Calculated properties

* beta-SnSe [Cmcm, no. 63], (010) facet, Sn-terminated, with Se beneath: r2SCAN+rVV10 cleavage energy 32.5 meV/Å^2, mean of the two principal surface stresses (tension positive) -0.2 N/m
* WMoS4 [P-3m1, no. 164], (0001) facet, S-terminated, with W, S, S and Mo beneath: r2SCAN+rVV10 cleavage energy 24.7 meV/Å^2, mean of the two principal surface stresses (tension positive) 0.0 N/m
* C5H3ClCuNS [P21/c, no. 14], (100) facet, Cl-terminated, with H beneath: r2SCAN+rVV10 cleavage energy 16.4 meV/Å^2, mean of the two principal surface stresses (tension positive) 0.0 N/m
* BiSiTe3 [R-3, no. 148], (0001) facet, terminated by 3 Te, with Si beneath: r2SCAN+rVV10 cleavage energy 17.1 meV/Å^2, mean of the two principal surface stresses (tension positive) 0.1 N/m